First-principles data

r2SCAN predicts that Zr3Ti2Mn3 (space group R-3m) has a cell volume V (hexagonal axes) of 855.4 Å³, a number of formula units Z of 6 and a volume per atom of 17.82 Å³.

PBEsol gives Zr3Co3Ge2Si (space group P-6) a cell volume V of 133.3 Å³ and a number of formula units Z of 1.

PBE predicts that Zn4SSe3 (space group P4/mmm) has a cell volume V of 149.9 Å³ and a number of formula units Z of 1.

HSE06 predicts that NaLi2I3Br6 (space group C2/m) has a cell volume V of 809.3 Å³ and a number of formula units Z of 2.

SevenNet-l3i5 (machine-learned potential) gives Pt2Pd2GeNi (space group Pmmm) a cell volume V (Z = 1) of 99.61 Å³.

MACE-MPA-0 (machine-learned potential) predicts that ordered ZrAs0.5P0.5 (space group R3m) has a cell volume V (hexagonal axes, 12 atoms) of 233.1 Å³.

r²SCAN+D3(BJ) gives Sr2CaRuO6 (space group Fm-3m) (remark: not the ground state) a cell volume V (40 atoms) of 545.0 Å³ and a volume per atom of 13.62 Å³.

PBEsol gives FeNiN (space group P4/mmm) a cell volume V (Z = 1) of 27.87 Å³.